Simulation summary

Task: estimate the DFT (r2SCAN) result for Ti$_3$ZnAl$_2$ (space group P4/mmm).
Answer: real relative permittivity (n² − k²) at 633 nm -0.06 and absorptive part ε$_2$ of the complex permittivity for 633 nm light 18

Task: estimate the r2SCAN+rVV10 result for AgIn$_2$Se$_4$ (space group P$\bar{4}$2m).
Answer: real relative permittivity (n² − k²) at 633 nm 4.7 and absorptive part ε$_2$ of the complex permittivity for 633 nm light 1.1

Task: estimate the DFT (r2SCAN) result for IrPd$_4$Pt$_4$ (space group I4/mmm).
Answer: real relative permittivity (n² − k²) at 633 nm -24 and absorptive part ε$_2$ of the complex permittivity for 633 nm light 23

Q: What does DFT (r2SCAN) give for LaIrAl (space group Pnma)?
A: The real relative permittivity (n² − k²) at 633 nm is 7.5 and the absorptive part ε$_2$ of the complex permittivity for 633 nm light is 19.

Task: estimate the DFT (r2SCAN) result for Ti$_4$AgC$_3$ (space group P6$_3$/mmc).
Answer: real relative permittivity (n² − k²) at 633 nm 1.2 and absorptive part ε$_2$ of the complex permittivity for 633 nm light 17

Q: What does DFT (r2SCAN) give for CaNi$_2$Si (space group Pmmn)?
A: The real relative permittivity (n² − k²) at 633 nm is -1.1 and the absorptive part ε$_2$ of the complex permittivity for 633 nm light is 16.

Q: What does DFT (r2SCAN) give for Cu$_2$PdSnSe$_4$ (space group I$\bar{4}$2m)?
A: The real relative permittivity (n² − k²) at 633 nm is 0.67 and the absorptive part ε$_2$ of the complex permittivity for 633 nm light is 5.2.

Task: estimate the DFT (r2SCAN) result for Sc2IrPt3Ge4 (space group P-4m2).
Answer: real relative permittivity (n² − k²) at 633 nm 2.0 and absorptive part ε$_2$ of the complex permittivity for 633 nm light 20

Q: What does DFT (r2SCAN) give for Ti3CuAl2N (space group Fd-3m)?
A: The real relative permittivity (n² − k²) at 633 nm is 2.9 and the absorptive part ε$_2$ of the complex permittivity for 633 nm light is 21.

Q: What does DFT (r2SCAN) give for Sc$_4$Ni$_2$InSi$_4$ (space group C2/m)?
A: The real relative permittivity (n² − k²) at 633 nm is 2.5 and the absorptive part ε$_2$ of the complex permittivity for 633 nm light is 21.

Q: What does DFT (r2SCAN) give for LaAuGe$_3$ (space group Cmcm)?
A: The real relative permittivity (n² − k²) at 633 nm is -8.1 and the absorptive part ε$_2$ of the complex permittivity for 633 nm light is 24.

Task: estimate the DFT (r2SCAN) result for LaNiAg$_2$ (space group Cmcm).
Answer: real relative permittivity (n² − k²) at 633 nm -0.28 and absorptive part ε$_2$ of the complex permittivity for 633 nm light 18

Q: What does DFT (r2SCAN) give for SrAg2Ga2 (space group P4/nmm)?
A: The real relative permittivity (n² − k²) at 633 nm is -16 and the absorptive part ε$_2$ of the complex permittivity for 633 nm light is 12.

Task: estimate the DFT (r2SCAN) result for BaMg2IrZn (space group P4/mmm).
Answer: real relative permittivity (n² − k²) at 633 nm 8.5 and absorptive part ε$_2$ of the complex permittivity for 633 nm light 8.6

Task: estimate the DFT (r2SCAN) result for Sc$_6$AuAl$_5$ (space group Cmmm).
Answer: real relative permittivity (n² − k²) at 633 nm -1.7 and absorptive part ε$_2$ of the complex permittivity for 633 nm light 24

Task: estimate the DFT (r2SCAN) result for Mg$_2$Rh$_3$Bi (space group P$\bar{3}$m1).
Answer: real relative permittivity (n² − k²) at 633 nm 3.1 and absorptive part ε$_2$ of the complex permittivity for 633 nm light 23

Q: What does DFT (r2SCAN) give for Pt2MnAl (space group P4/mmm)?
A: The real relative permittivity (n² − k²) at 633 nm is -0.20 and the absorptive part ε$_2$ of the complex permittivity for 633 nm light is 17.

Q: What does r2SCAN+U give for LiV2F6 (space group P42/mnm)?
A: The real relative permittivity (n² − k²) at 633 nm is 1.9 and the absorptive part ε$_2$ of the complex permittivity for 633 nm light is 0.00.

Q: What does DFT (r2SCAN) give for V$_2$Os$_3$Si$_2$ (space group R3m)?
A: The real relative permittivity (n² − k²) at 633 nm is 28 and the absorptive part ε$_2$ of the complex permittivity for 633 nm light is 27.

Q: What does r2SCAN+rVV10 give for Fr$_3$AuPo (space group P6$_3$/m)?
A: The real relative permittivity (n² − k²) at 633 nm is 4.9 and the absorptive part ε$_2$ of the complex permittivity for 633 nm light is 0.65.

Task: estimate the DFT (r2SCAN) result for Sc4MgRh5 (space group P4/mmm).
Answer: real relative permittivity (n² − k²) at 633 nm -6.7 and absorptive part ε$_2$ of the complex permittivity for 633 nm light 11

Task: estimate the DFT (r2SCAN) result for YCoRuSi2 (space group I-4m2, #119).
Answer: real relative permittivity (n² − k²) at 633 nm -0.09 and absorptive part ε$_2$ of the complex permittivity for 633 nm light 18

Q: What does DFT (r2SCAN) give for Zr$_2$AuC (space group Cmcm)?
A: The real relative permittivity (n² − k²) at 633 nm is 4.4 and the absorptive part ε$_2$ of the complex permittivity for 633 nm light is 16.

Task: estimate the DFT (r2SCAN) result for Mg4RuPtSi2 (space group P-6m2, #187).
Answer: real relative permittivity (n² − k²) at 633 nm 2.3 and absorptive part ε$_2$ of the complex permittivity for 633 nm light 10

Task: estimate the DFT (r2SCAN) result for Zr$_3$NbN$_3$ (space group Cmcm).
Answer: real relative permittivity (n² − k²) at 633 nm 0.32 and absorptive part ε$_2$ of the complex permittivity for 633 nm light 17

Q: What does DFT (r2SCAN) give for RaAgO2 (space group P4/mmm)?
A: The real relative permittivity (n² − k²) at 633 nm is 0.31 and the absorptive part ε$_2$ of the complex permittivity for 633 nm light is 1.1.

Task: estimate the r2SCAN+rVV10 result for Sr$_3$Sc$_2$Bi$_4$ (space group C2/m).
Answer: real relative permittivity (n² − k²) at 633 nm 10 and absorptive part ε$_2$ of the complex permittivity for 633 nm light 8.2

Q: What does DFT (r2SCAN) give for K$_2$Mg$_5$Pb$_3$ (space group I4/mmm)?
A: The real relative permittivity (n² − k²) at 633 nm is 10 and the absorptive part ε$_2$ of the complex permittivity for 633 nm light is 27.

Task: estimate the DFT (r2SCAN) result for SrMg$_2$Pd$_2$ (space group I4/mmm).
Answer: real relative permittivity (n² − k²) at 633 nm -11 and absorptive part ε$_2$ of the complex permittivity for 633 nm light 11

Task: estimate the DFT (r2SCAN) result for MnAuAl2 (space group P4/mmm).
Answer: real relative permittivity (n² − k²) at 633 nm -5.2 and absorptive part ε$_2$ of the complex permittivity for 633 nm light 25

Task: estimate the DFT (r2SCAN) result for La$_2$MgCo (space group P4/mmm).
Answer: real relative permittivity (n² − k²) at 633 nm -1.7 and absorptive part ε$_2$ of the complex permittivity for 633 nm light 21

Task: estimate the DFT (r2SCAN) result for Y4Ni2AlGe4 (space group C2/m).
Answer: real relative permittivity (n² − k²) at 633 nm 6.4 and absorptive part ε$_2$ of the complex permittivity for 633 nm light 22